Calculated properties

Compound  Symmetry  Theory  Mean separation ⟨d⟩ between hafnium and its 6 closest neighbors [angstrom]
HfZrNi4Cu6  Immm  r2SCAN meta-GGA  2.721